First-principles data

Q: What does r2SCAN give for rhombohedral Pt₃CuAs₈ (No. 148)?
A: The interband ε2 (3 eV) is 22 and the interband ε2 (5 eV) is 9.7.

Q: What does r2SCAN give for ScMg2Cu (I4/mmm)?
A: The interband ε2 (3 eV) is 8.3 and the interband ε2 (5 eV) is 6.4.

Q: What does r2SCAN give for monoclinic Ti₅N₂ (No. 15)?
A: The interband ε2 (0.5 eV) is 64, the interband ε2 (0.75 eV) is 52, the interband ε2 (1 eV) is 39, the interband ε2 (1.25 eV) is 30, the interband ε2 (1.5 eV) is 22 and the interband ε2 (2 eV) is 18.

Q: What does r2SCAN give for trigonal BaIn₂Ge₂ (No. 164)?
A: The interband ε2 (3 eV) is 20 and the interband ε2 (5 eV) is 7.2.